Ca2LaIr (space group Cmcm) / HSE03 / unit cell volume 513.4 Å³ / number of atoms in the cell 16
Ag4Ga4Se7S (space group P1) / DFT (PBEsol) / unit cell volume 382.0 Å³ / number of formula units Z 1